First-principles data

Formula; Space group; Functional; Result
Ru2Co; P6_3/mmc, #194; optPBE-vdW; unit cell volume (Z = 2) 78.10 Å³
Nb8Re; I4/mmm, #139; r²SCAN+rVV10; "unit cell volume 313.3 Å³; number of formula units Z 2"
BiAsS; Pnma, #62; GGA-PBEsol; "unit cell volume (12 atoms) 280.4 Å³; volume per atom 23.36 Å³"
VIrGe; F-43m, #216; CAM-B3LYP; "unit cell volume 194.2 Å³; number of formula units Z 4; volume per atom 16.18 Å³"
Ti2Ir3CuSi4; P-4m2, #115; HSEsol; "unit cell volume 143.2 Å³; number of atoms in the cell 10; volume per atom 14.32 Å³"
Tl2Cd3Se4; Ibam, #72; r²SCAN+rVV10; "unit cell volume 1020 Å³; number of formula units Z 4"
As2Se3S; Cm, #8; r²SCAN+D3(BJ); "unit cell volume (24 atoms) 580.5 Å³; volume per atom 24.19 Å³"
ZrRh2Cd; Fm-3m, #225; HSE06; unit cell volume (Z = 4) 264.5 Å³
LiPd2Cd; Fm-3m, #225; PET-MAD-S 1.6 (machine-learned potential); "unit cell volume 247.8 Å³; number of atoms in the cell 16"
Zr4CN; I-4m2, #119; MACE-MPA-0 (machine-learned potential); "unit cell volume 200.9 Å³; number of formula units Z 2"
Sr4Cu2WMoO12; P4/m; r²SCAN; "unit cell volume 247.4 Å³; number of formula units Z 1"
InZr3S6; P-31m, #162; r²SCAN; "unit cell volume (Z = 1) 270.2 Å³; volume per atom 27.02 Å³"
SrCd2GeSi; Fmm2, #42; r²SCAN+SOC; "unit cell volume 463.9 Å³; number of formula units Z 4"
MgZn4S5; R3m, #160; SevenNet-0 (machine-learned potential); "unit cell volume (hexagonal axes) 623.4 Å³; number of formula units Z 3"
SrZrGe2O7; C2, #5; HSE06; unit cell volume (22 atoms) 306.9 Å³
Y2NiGa; P4/mmm, #123; MACE-MPA-0 (machine-learned potential); "unit cell volume (Z = 1) 85.44 Å³; volume per atom 21.36 Å³"